Task: estimate the DFT-r2SCAN result for Zr₂Ti₂N₃ (C2/m, No. 12).
Answer: EFG tensor eigenvalue Vzz for Zr -1.29 ×10²¹ V/m², (Vxx − Vyy)/Vzz at the Zr site 0.21, modulus of the zirconium nuclear quadrupole coupling e²Qq/h 5.47 MHz, position of the highest-frequency peak in the zirconium NQR spectrum 1.63 MHz, EFG tensor eigenvalue Vzz for Ti -3.61 ×10²¹ V/m² and (Vxx − Vyy)/Vzz at the Ti site 0.46

Task: estimate the r2SCAN+SOC result for Ti₆FeRh (I4/mmm, No. 139).
Answer: magnetization due to electron spin 0.06 T

Q: What does DFT-r2SCAN give for YAu3Ga (Pnma)?
A: The electronic DOS at the Fermi energy is 0.38 per eV per atom.

Q: What does DFT (LDA) give for MgMnFe₂N (P4/mmm, No. 123)?
A: The magnetic moment is 0.76 μ_B/atom.

Q: What does r2SCAN+rVV10 with HSE06 band edges give for the Se self-interstitial (Seᵢ) in Sn₂TeSe₆ (C2/m, No. 12) (at the allowed chemical potentials that minimize its formation energy) (remark: further charges may be stable)?
A: The defect formation energy at the valence band maximum (q = +2) is 0.68 eV, the defect formation energy at the valence band maximum (q = +1) is 1.14 eV, the defect formation energy at the valence band maximum (q = 0) is 1.27 eV and the defect formation energy at the valence band maximum (q = -1) is 2.18 eV.

Task: estimate the DFT-r2SCAN result for D024 TiPd₃.
Answer: optical reflectivity R at 450 nm 63 %, optical reflectivity R at 550 nm 66 %, optical reflectivity R at 633 nm 68 % and optical reflectivity R at 650 nm 66 %

Q: What does DFT-HSE06 give for BaPdThSe₃ (Cmcm, No. 63)?
A: The theoretical electronic band gap is 1.38 eV.

Q: What does DFT-r2SCAN give for TaRhB (Cmcm, No. 63)?
A: The plasma energy is 4.69 eV, the square root of the mean-square Fermi velocity is 4.04 ×10⁵ m/s, the ρλ is 10.7 ×10⁻¹⁶ Ω m², the lowest Drude plasma frequency is 2.62 eV, the maximum plasma frequency is 6.20 eV and the ρλ product along the best axis is 6.77 ×10⁻¹⁶ Ω m².

Q: What does DFT-r2SCAN give for BiIr₄S₈ (C2/m, No. 12)?
A: The single-crystal elastic constant C11 is 201 GPa, the single-crystal elastic constant C12 is 83.3 GPa, the single-crystal elastic constant C13 is 73.6 GPa, the single-crystal elastic constant C22 is 236 GPa, the single-crystal elastic constant C23 is 68.0 GPa and the single-crystal elastic constant C33 is 234 GPa.

Task: estimate the r2SCAN+U result for Ca₂MgCr₂O₈·2H₂O (P1̄, No. 2).
Answer: modulus of the magnesium nuclear quadrupole coupling e²Qq/h 5.08 MHz, position of the highest-frequency peak in the magnesium NQR spectrum 1.48 MHz, EFG tensor eigenvalue Vzz for Cr 7.85 ×10²¹ V/m², (Vxx − Vyy)/Vzz at the Cr site 0.53, modulus of the chromium nuclear quadrupole coupling e²Qq/h 28.5 MHz and position of the highest-frequency peak in the chromium NQR spectrum 14.9 MHz

Task: estimate the r2SCAN+U result for spinel MgCo₂O₄ (temp. 600 K).
Answer: 50% thermal conductivity accumulation frequency 106 1/cm and 90% thermal conductivity accumulation frequency 259 1/cm

Q: What does r2SCAN+rVV10 with HSE06 band edges give for Ru(0001) on BaWO4(001) (scheelite structure)?
A: The ΦBn is 2.01 eV.